DFT results

La2YIn3S6 (lanthanum yttrium indium sulfide) (space group C2/m), +1.5% equibiaxial strain in (010)
functional: WC
electron effective mass: 0.83 electron masses